[r2SCAN+rVV10] MgI2(0001) [P-3m1] on a Sb2Te2Se(0001) [R-3m] substrate: work of separation = 0.233 J/m², shortest distance across = 4.20 Å, interface dipole = -0.125 eV
[r2SCAN+rVV10] Cu2CdSiTe4(110) [I-42m] on a CsGeI3(11-20) [R3m] substrate: work of separation = 0.42 J/m², shortest distance across = 2.46 Å, interface dipole = -0.08 eV
[r2SCAN+rVV10] CuTe(001) [Pmmn] on a CaGeN2(001) [I-42d] substrate (remark: this method failed a lab check: work of separation): work of separation = 0.524 J/m²
[r2SCAN+rVV10] PtS(101) [P4_2/mmc] on a CuBS2(110) [I-42d] substrate: work of separation = 0.519 J/m², shortest distance across = 2.03 Å, interface dipole = 0.361 eV
[r2SCAN+rVV10] R-3m SrSn2As2(0001) on Fm-3m Cu(111): work of separation = 1.37 J/m², shortest distance across = 2.71 Å, contact potential = -1.01 eV
[r2SCAN+rVV10] Ag(111) on Y2SiO5(001) (X2 oxyorthosilicate structure) (remark: this method failed a lab check: a work of adhesion's change between two substrates): work of separation = 0.730 J/m², work of adhesion (at most twice the metal's surface energy) = 0.728 J/m², contact angle = 114 degrees
[r2SCAN+rVV10] MnPt(110) [P4/mmm] on an AlB2(10-11) [P6/mmm] substrate: work of separation = 3.38 J/m², shortest distance across = 2.18 Å, contact potential = -0.03 eV
[r2SCAN+rVV10] Rh(111)/PbF2(110) interface (remark: this method failed a lab check: a work of adhesion's change between two substrates): work of separation = 0.73 J/m², work of adhesion (at most twice the metal's surface energy) = 0.73 J/m², contact angle = 137 degrees
[r2SCAN+rVV10] Fm-3m Pt(111) on Fm-3m SrTe(100) (remark: this method failed a lab check: work of separation): work of separation = 1.62 J/m²
[r2SCAN+rVV10] Pd(100) [Fm-3m] on a PbS(100) [Fm-3m] substrate (remark: this method failed a lab check: work of separation): work of separation = 2.01 J/m²
[r2SCAN+rVV10] V(110) [Im-3m] on a PbTi3O7(001) [P2_1/m] substrate (remark: this method failed a lab check: work of separation): work of separation = 2.97 J/m²
[r2SCAN+rVV10] SrSe(100) [Fm-3m] on a BN(0001) [P6_3/mmc] substrate: work of separation = 0.323 J/m², shortest distance across = 3.48 Å, interface dipole = 0.345 eV
[r2SCAN+rVV10] Im-3m Li(100) on P213 RuSi(100) (remark: this method failed a lab check: work of separation): work of separation = 2.37 J/m²
[r2SCAN+rVV10] Pt(110) [Fm-3m] on a LaGaO3(100) [Pnma] substrate, fit 2 (remark: this method failed a lab check: work of separation): work of separation = 1.97 J/m²
[r2SCAN+rVV10] ZnGa2O4(110) [Fd-3m] on a BaZnF4(010) [Cmc2_1] substrate: work of separation = 0.86 J/m², shortest distance across = 2.12 Å, interface dipole = 1.18 eV
[r2SCAN+rVV10] Au(100) [Fm-3m] on a Li3NbO4(100) [I-43m] substrate (remark: this method failed a lab check: work of separation): work of separation = 0.737 J/m²
[r2SCAN+rVV10] P4/mbm YB4(100) on Pbam Pb3O4(110) (remark: this method failed a lab check: work of separation): work of separation = 1.07 J/m²
[r2SCAN+rVV10] I4mm BaSrTi2O6(100) [perovskite (110)] on P-4m2 CdZnTe2(100) [zincblende (110)]: work of separation = 0.64 J/m², shortest distance across = 1.95 Å, interface dipole = -0.96 eV
[r2SCAN+rVV10] MnGa(110) [P4/mmm] on a Pt2Te3(0001) [R-3m] substrate: work of separation = 0.996 J/m², shortest distance across = 2.62 Å, contact potential = -0.132 eV
[r2SCAN+rVV10] KErS2(0001) [R-3m] on an YF3(101) [Pnma] substrate: work of separation = 0.304 J/m², shortest distance across = 2.64 Å, interface dipole = -0.964 eV
[r2SCAN+rVV10] HfO2(111) [Fm-3m] on a PbS(100) [Fm-3m] substrate: work of separation = 0.52 J/m², shortest distance across = 2.60 Å, interface dipole = 0.78 eV
[r2SCAN+rVV10] Pnma SrV2O6(100) on P63/mmc GaS(0001): work of separation = 0.121 J/m², shortest distance across = 3.01 Å, interface dipole = 0.415 eV
[r2SCAN+rVV10] P63/mmc Ru2B3(10-10) on P63/mmc Mg(10-11): work of separation = 2.99 J/m², shortest distance across = 2.33 Å, contact potential = 1.24 eV
[r2SCAN+rVV10] LaYO3(001) [Pnma] on an AlSb(110) [F-43m] substrate: work of separation = 1.82 J/m², shortest distance across = 1.79 Å, interface dipole = -2.24 eV